* Sc5Cu5O13 (P1), Y substituting for Sc (site 3 of 5), 10% Y: PBEsol+DMFT largest persistent d-electron local moment in the paramagnet 0.766 Bohr magnetons, maximum equal-time d-shell moment 0.946 Bohr magnetons
* SnCoLa3 (Pm-3m), (111) in-plane biaxial strain of +0.8%: PBEsol+DMFT largest persistent d-electron local moment in the paramagnet 0.056 Bohr magnetons, maximum equal-time d-shell moment 1.372 Bohr magnetons, m*/m_band 1.036
* Ti3S2Se4 (P3m1), (0001) in-plane biaxial strain of -0.5%: PBEsol+DMFT largest persistent d-electron local moment in the paramagnet 0.066 Bohr magnetons, maximum equal-time d-shell moment 1.476 Bohr magnetons, m*/m_band 1.096
* Ti2HfSe, (110) slab, thickness t ≈ 10 Å (ordered-cell indices), Mo substitution at the outermost Ti sites: PBEsol+DMFT largest persistent d-electron local moment in the paramagnet 0.201 Bohr magnetons, maximum equal-time d-shell moment 1.828 Bohr magnetons, m*/m_band 1.156
* NbYN2 (P6_3/mmc), (0001) in-plane biaxial strain of +3%: PBEsol+DMFT largest persistent d-electron local moment in the paramagnet 0.053 Bohr magnetons, maximum equal-time d-shell moment 1.587 Bohr magnetons
* kagome-staircase V2Ni3O8: PBEsol+DMFT largest persistent d-electron local moment in the paramagnet 1.841 Bohr magnetons, maximum equal-time d-shell moment 1.890 Bohr magnetons
* Hf2CrSi6 (C222): PBEsol+DMFT largest persistent d-electron local moment in the paramagnet 0.273 Bohr magnetons, maximum equal-time d-shell moment 1.990 Bohr magnetons, m*/m_band 1.146
* Fe7Sn (I4/mmm), on the lattice of Fe7Ge: PBEsol+DMFT largest persistent d-electron local moment in the paramagnet 1.577 Bohr magnetons, maximum equal-time d-shell moment 2.289 Bohr magnetons, m*/m_band 3.600